Computed values

With r2SCAN+rVV10 shifted to the HSE06 gap, we obtain for K<sub>2</sub>HgSnI<sub>4</sub> in C2/m, No. 12 a refractive index in the long-wavelength limit of 2.21, an optical permittivity ε<sub>opt</sub> of 4.90, an index of refraction at 589 nm of 2.37, a long-wavelength birefringence of 0.048, a birefringence Δn at 589 nm of 0.054 and a threshold energy for direct absorption of 1 per micrometer of 2.89 eV.
Calculations on RbKTeSe<sub>4</sub> in Cm, No. 8 with r2SCAN+rVV10 shifted to the HSE06 gap yield a refractive index along a* (λ = 589 nm) of 3.22, a n<sub>b</sub>(589 nm) of 3.49 and an index of refraction for c-polarized light (589 nm) of 3.77.
With DFT (r2SCAN), we obtain for Cu<sub>15</sub>Zn<sub>4</sub>Si in P4/mmm, No. 123 an average QTAIM atomic volume of Cu of 11.8 Å^3, an average QTAIM atomic volume of Zn of 11.7 Å^3 and an average QTAIM atomic volume of Si of 13.2 Å^3.
With r2SCAN and r2SCAN+rVV10, we obtain for CaB2N2H10 in C2 (remark: signs depend on the cell's orientation) a bare electronic contribution to r<sub>22</sub> of -0.19 pm/V, a bare electronic contribution to r<sub>61</sub> of -0.04 pm/V, a bare electronic contribution to r<sub>12</sub> of -0.04 pm/V, a bare electronic contribution to r<sub>63</sub> of 0.11 pm/V, a bare electronic contribution to r<sub>41</sub> of 0.12 pm/V and a bare electronic contribution to r<sub>43</sub> of 0.18 pm/V.
With DFT (r2SCAN), we obtain for LaYCu<sub>3</sub> in Cmcm, No. 63 a L* of 82, a CIELAB red-green coordinate a* of 4, a b* coordinate in CIELAB colour space of 17 and a chroma in the CIE L*a*b* colour space of 18.
Calculations on Y<sub>2</sub>Ru<sub>2</sub>Zn in Immm, No. 71 with DFT (r2SCAN) yield a shear modulus μ of 36.6 GPa, a tensile modulus of 98.8 GPa, a Poisson's ratio ν of 0.35, a ρ of 7.43 g cm⁻³, a bulk modulus −V(∂P/∂V) of 107 GPa and a universal anisotropic index of 0.34.
Calculations on CaCoZn in Cm with r2SCAN + spin-orbit coupling yield a spin magnetization μ₀M of 0.28 T.
Calculations on Cmce LaOS(201) on R-3m AgScO2(0001) with r2SCAN+rVV10 with HSE06 band edges yield a valence band offset (LaOS relative to AgScO<sub>2</sub>) of 0.61 eV and a conduction band offset (LaOS relative to AgScO<sub>2</sub>) of -0.40 eV.